Calculated properties

Task: estimate the r²SCAN result for LiBO2 in Pca21.
Answer: D_calc 2.35 g/cm^3, formation energy ΔEcp relative to the most competing phases 46 meV atom⁻¹ and cohesive energy 5.88 eV/atom
In the lab, LiBO2 (phase not stated) shows a density of 2.18 g/cm³ (298 K, monoclinic).

Q: What does r2SCAN+D4 give for As2Te2Se in R3m?
A: The D_calc is 6.08 g/cm^3 and the formation energy ΔEcp relative to the most competing phases is 48 meV atom⁻¹.